Simulation summary

compound	symmetry	functional	remark	result
cubic chromium mononitride	-	LDA	not the ground state	conventional cell volume (8 atoms) 64.18 Å³
TaRb₃Se₂Po₂	Fmm2	PBEsol	-	conventional cell volume (Z = 4) 1282 Å³
famatinite (Cu₃SbS₄)	-	HSEsol	-	conventional cell volume 303.4 Å³; number of atoms in the cell 16
antifluorite potassium hexachloroplatinate(IV)	-	PBEsol	-	conventional cell volume 915.9 Å³; number of formula units Z 4